DFT results

r²SCAN+rVV10 run on Nb2VPb5Te2 (#123) (remark: the magnetic order is undecided) finished: net moment per formula unit = 0.12 μB
DFT (r2SCAN) run on Ga2Al4Si5P5 (P-4m2) finished: net moment per formula unit = 0.00 μB
DFT (r2SCAN) run on NiPt4Au (#123) finished: net moment per formula unit = 1.99 μB
hybrid DFT (HSE06) run on Sr2CoO2Cl2 (#139) (remark: other calculations of this phase find no net moment) finished: net moment per formula unit = 3.00 μB
DFT (PBE) run on Na2O (Fm-3m) finished: net moment per formula unit = 0.00 μB
DFT (PBE) run on Sc3Te (Pm-3n) finished: net moment per formula unit = 0.00 μB
DFT (PBEsol) run on Co4Pd (#71) (remark: another spin order may be lower) finished: net moment per formula unit = 7.20 μB
DFT (r2SCAN) run on Sc3Hf3Pd2Al4 (F-43m) finished: net moment per formula unit = 3.79 μB